Calculated properties

| crystal | symmetry | case | theory | remark | result |
|---|---|---|---|---|---|
| Cu₂CdSn₀.₂₅Ge₀.₇₅Se₄ | I-42m | randomly mixed alloy | r2SCAN | - | mean nearest-neighbour Sn–Se distance 2.57 Å; mean nearest-neighbour Ge–Se distance 2.41 Å |
| Au₁₋ₓRhₓ (x = 0.746) | Fm-3m | randomly mixed alloy | r2SCAN | - | average Au–Au nearest-neighbor distance 2.78 Å; mean nearest-neighbour Au–Rh distance 2.78 Å; average Rh–Rh nearest-neighbor distance 2.72 Å |
| Hf₂Si₀.₇₅Ni₀.₂₅ | I4/mcm | randomly mixed alloy | r2SCAN | - | mean nearest-neighbour Hf–Si distance 2.78 Å; mean nearest-neighbour Hf–Ni distance 2.77 Å; average Si–Si nearest-neighbor distance 2.63 Å; mean nearest-neighbour Si–Ni distance 2.57 Å; average Ni–Ni nearest-neighbor distance 2.51 Å |
| V0.75Al1.25O3 | C2/c | random alloy | r²SCAN+U | - | mean nearest-neighbour V–O distance 2.01 Å; mean nearest-neighbour Al–O distance 1.93 Å |
| Pt0.95Mo0.05Se2 | P-3m1 | random alloy | r²SCAN+rVV10 | - | mean nearest-neighbour Pt–Se distance 2.52 Å; mean nearest-neighbour Mo–Se distance 2.60 Å |
| TaₓV₁₋ₓSi₂ (x = 0.222) | P6₂22 | randomly mixed alloy | r2SCAN | - | mean nearest-neighbour Ta–Si distance 2.64 Å; mean nearest-neighbour V–Si distance 2.59 Å |
| W(S₁₋ₓSeₓ)₂ (x = 0.375) | P6₃/mmc | randomly mixed alloy | r²SCAN+rVV10 | - | mean nearest-neighbour W–S distance 2.41 Å; mean nearest-neighbour W–Se distance 2.53 Å |
| Al₃.₇₇₈Rh₀.₂₂₂C₃ | R-3m | randomly mixed alloy | r2SCAN | - | mean nearest-neighbour Al–C distance 2.06 Å; mean nearest-neighbour Rh–C distance 2.15 Å |
| La0.375Sc0.625VO4 | I41/amd | random alloy | r2SCAN | - | mean nearest-neighbour La–O distance 2.47 Å; mean nearest-neighbour Sc–O distance 2.29 Å |
| VMoₓP₁₋ₓO₅ (x = 0.5) | P4/n | randomly mixed alloy | r²SCAN+U+rVV10 | - | mean nearest-neighbour Mo–O distance 1.76 Å; mean nearest-neighbour P–O distance 1.54 Å |
| HfₓZr₁₋ₓS₃ (x = 0.1) | P2₁/m | randomly mixed alloy | r²SCAN+rVV10 | - | mean nearest-neighbour Hf–S distance 2.62 Å; mean nearest-neighbour Zr–S distance 2.64 Å |
| NbAs₁₋ₓPₓ (x = 0.5) | I4₁md | randomly mixed alloy | r2SCAN | - | mean nearest-neighbour Nb–As distance 2.61 Å; mean nearest-neighbour Nb–P distance 2.56 Å |
| ZrₓHf₁₋ₓO₂ (x = 0.9) | P2₁/c | randomly mixed alloy | r2SCAN | - | mean nearest-neighbour Zr–O distance 2.16 Å; mean nearest-neighbour Hf–O distance 2.15 Å |
| Sr₂V₀.₄₆₇Ir₀.₅₃₃O₄ | I4/mmm | randomly mixed alloy | r²SCAN+U | One of its two starts of the spins gave no result, and may have been far lower, so its energies are only upper limits | mean nearest-neighbour V–O distance 1.92 Å; mean nearest-neighbour Ir–O distance 2.00 Å |
| BiSb3GeTe7 | P-3m1 | random alloy | r²SCAN+rVV10 | - | mean nearest-neighbour Bi–Te distance 3.14 Å; mean nearest-neighbour Sb–Te distance 3.09 Å |
| Cu₁.₅Ag₁.₅PSe₄ | Pmn2₁ | randomly mixed alloy | r2SCAN | - | mean nearest-neighbour Cu–Se distance 2.43 Å; mean nearest-neighbour Ag–Se distance 2.64 Å |
| SrGa₀.₄Al₃.₆O₇ | C2/c | randomly mixed alloy | r2SCAN | - | mean nearest-neighbour Ga–O distance 1.84 Å; mean nearest-neighbour Al–O distance 1.76 Å |